| Formula | Symmetry | Case | Theory | Result |
|---|---|---|---|---|
| MnReIr8 | P4/m, no. 83 | parallel spins | DFT-r2SCAN | largest atomic spin magnetic moment 3.617 Bohr magnetons |
| Li2MnCl4 | I-4, no. 82 | - | DFT-PBEsol | largest atomic spin magnetic moment 4.239 Bohr magnetons; G_VRH 5.23 GPa; Young's modulus (Voigt–Reuss–Hill average) 14.39 GPa; elastic modulus C11 23.33 GPa; elastic modulus C12 19.88 GPa; elastic modulus C13 16.70 GPa |